DFT results

With r2SCAN meta-GGA, we obtain for AgIr5Sc6 [Immm] a unit cell volume of 408.5 Å³ and a number of atoms in the cell of 24.
With r2SCAN meta-GGA, we obtain for Ca2KCsP2 [P4mm] a unit cell volume of 200.2 Å³ and a number of formula units Z of 1.
With r2SCAN meta-GGA, we obtain for LaBa2C10O3 [Pmm2] a unit cell volume of 456.6 Å³ and a number of formula units Z of 2.
Calculations on Mg3SbN [Pm-3m] with r2SCAN meta-GGA yield a unit cell volume (5 atoms) of 82.00 Å³.
With DFT (PBE), we obtain for CoRh [R-3m] a unit cell volume (hexagonal axes, 6 atoms) of 76.90 Å³.
With DFT (PBEsol), we obtain for Ni3Zn2Sn [P-3m1] a unit cell volume (Z = 1) of 76.47 Å³.
With r2SCAN+rVV10, we obtain for Na6O2(O2) [Immm] a unit cell volume (20 atoms) of 274.8 Å³.
Calculations on (NH4)2B4O7·H2O [Cc] with r2SCAN+rVV10 yield a unit cell volume (96 atoms) of 870.7 Å³.
With DFT (PBEsol), we obtain for BiInCs2I6 [R3] a unit cell volume (hexagonal axes, 30 atoms) of 1409 Å³.
Calculations on ordered GeZr0.5Ti0.5O4 [P2/m] with DFT (PBEsol) yield a unit cell volume of 126.4 Å³ and a number of atoms in the cell of 12.
With r2SCAN+U, we obtain for RhFeO3 [R3c] a unit cell volume (hexagonal axes) of 311.7 Å³ and a number of atoms in the cell of 30.
Calculations on CuSrN [P63/mmc] with MACE-MPA-0 (machine-learned potential) yield a unit cell volume (Z = 2) of 92.88 Å³.
Calculations on LiFe(SeO3)2 [I-42d] with r2SCAN+U yield a unit cell volume of 1144 Å³, a number of formula units Z of 8 and a volume per atom of 14.30 Å³.
Calculations on β-ZrNBr with r2SCAN meta-GGA yield a unit cell volume (hexagonal axes, Z = 6) of 350.1 Å³.
With r2SCAN meta-GGA, we obtain for full-Heusler SnTiRh2 a unit cell volume (Z = 4) of 251.2 Å³.
Calculations on ordered Cs0.5Na0.5InO [Cm] with HSE06 hybrid DFT yield a unit cell volume (12 atoms) of 307.8 Å³.
With r2SCAN+rVV10, we obtain for CaY2Pd3Al3 [Amm2] a unit cell volume (18 atoms) of 355.9 Å³.
Calculations on CrSn4 [Im-3m] with AM05 yield a unit cell volume of 243.3 Å³ and a number of atoms in the cell of 10.
Calculations on BaSiH2 [Pnma] with r2SCAN meta-GGA yield a unit cell volume of 292.5 Å³ and a number of formula units Z of 4.
With r2SCAN+rVV10, we obtain for InHCl4 [C2/c] a unit cell volume of 641.0 Å³ and a number of atoms in the cell of 24.
With PET-OMat-S (machine-learned potential), we obtain for Hg5S4Te [I-4m2] a unit cell volume of 576.7 Å³ and a number of formula units Z of 2.
Calculations on FeMgAs [Pnma] with r2SCAN meta-GGA yield a unit cell volume of 193.2 Å³, a number of formula units Z of 4 and a volume per atom of 16.10 Å³.
Calculations on HfZrTaTe6 [Cm] with rVV10 yield a unit cell volume of 542.9 Å³ and a number of formula units Z of 2.
With DFT-LDA, we obtain for Cs3Sb [P63/mmc] a unit cell volume (8 atoms) of 394.4 Å³.